DFT results

[DFT-PBEsol] TiGeSi (Cmcm): unit cell volume = 177.6 Å³, number of formula units Z = 4
[MACE-MPA-0+D3(BJ) (machine-learned potential)] hexagonal MoSSe (P63mc): unit cell volume (Z = 2) = 112.9 Å³
[rigid-ion Morse (force field)] BaSrZr2O6 (Cmmm): unit cell volume = 291.4 Å³, number of atoms in the cell = 20
[DFT-PBE] tetragonal MgCdO2 (P4/mmm): unit cell volume (4 atoms) = 49.05 Å³, volume per atom = 12.26 Å³
[r2SCAN+U] triclinic MnNb4O12 (P1): unit cell volume (Z = 1) = 212.0 Å³
[SG4] MgAs2 (I4122): unit cell volume = 280.8 Å³, number of formula units Z = 4
[HSEsol] Cd12Zn3SnSe16 (I-43m): unit cell volume = 1746 Å³, number of formula units Z = 2
[HSE12s] Ba2CdBi2 (Cmc21): unit cell volume (20 atoms) = 807.0 Å³, volume per atom = 40.35 Å³
[PET-MAD-S 1.6 (machine-learned potential)] Cd2MgS2Se (I-4m2): unit cell volume = 305.9 Å³, number of formula units Z = 2
[r2SCAN+rVV10] monoclinic BiSbTe3 (P21/m): unit cell volume (10 atoms) = 340.4 Å³, volume per atom = 34.04 Å³
[hybrid DFT (HSE06)] TiTaAl2 (P2/m): unit cell volume (Z = 1) = 67.48 Å³
[DFT (r2SCAN)] trigonal Ru5Co (P-3m1) (remark: doubtful): unit cell volume = 157.5 Å³, number of atoms in the cell = 12
[SevenNet-l3i5 (machine-learned potential)] rhombohedral YScAl2O6 (R-3): unit cell volume (hexagonal axes, 30 atoms) = 361.2 Å³, volume per atom = 12.04 Å³
[DFT-PBE] R8 Si (R-3): unit cell volume (hexagonal axes, 24 atoms) = 437.5 Å³
[DFT-PBEsol] hexagonal NbIr3 (P63/mmc): unit cell volume = 116.9 Å³, number of formula units Z = 2
[MACE-MPA-0 (machine-learned potential)] cubic AuNi (Pm-3m): unit cell volume = 28.96 Å³, number of formula units Z = 1